Calculated properties

Ti2RuO6 (P21/c, #14), transition: Néel; HSE06 fit to orders, Monte Carlo; Néel temperature from HSE06 energy mapping: 158 K